First-principles data

## Ca₄TeS₃ [Pm-3m, #221]
PBE results
unit-cell volume: 206.5 Å³
number of atoms in the cell: 8

## Cs₂OsO₄F₂ [Cmc2₁, #36]
r2SCAN results
unit-cell volume (Z = 4): 707.4 Å³

## Mg₂Cd₂S₂TeSe [P4/mmm, #123]
r2SCAN+D3(BJ) results
unit-cell volume: 173.7 Å³
number of formula units Z: 1

## MgCo₃Ni₃Sn₆ [Cmm2, #35]
PET-OMat-S (machine-learned potential) results
unit-cell volume: 428.0 Å³
number of atoms in the cell: 26

## RuOsIr2 [R-3]
r2SCAN results
unit-cell volume (hexagonal axes, Z = 9): 502.9 Å³

## Ti3Tc2Cd [P4/mmm]
r2SCAN results
unit-cell volume (6 atoms): 96.84 Å³
volume per atom: 16.14 Å³

## calcium monophosphide [P-62m, #189]
LDA results
unit-cell volume: 271.7 Å³
number of atoms in the cell: 12
volume per atom: 22.64 Å³

## ScZrNi4Al2 [P-6m2]
r2SCAN results
unit-cell volume (Z = 1): 115.3 Å³

## Tl₂PdCl₄ [P4/mmm, #123]
PBE results
unit-cell volume (7 atoms): 228.8 Å³

## Ta₄Ti₃ [P6/mmm, #191]
r2SCAN+rVV10 results
unit-cell volume (Z = 1): 122.5 Å³

## FeAu₇ [Fm-3m, #225]
r2SCAN results
unit-cell volume: 547.9 Å³
number of atoms in the cell: 32

## rhombohedral bismuth [R-3m, #166]
PBE results
unit-cell volume (hexagonal axes): 223.2 Å³
number of atoms in the cell: 6